Computed values

A neutral In vacancy (site 2 of 3) in CoIn6 (P4/mmm) (28-atom cell) was studied in r²SCAN, where its N(E) within ~0.4 eV of E$_{F}$ equals 0.581 states/eV per atom. Ti$_{3}$RuCd$_{2}$ (P4/mmm) was studied in PBEsol+SOC, where its net spin moment equals 0.11 μ_B/atom.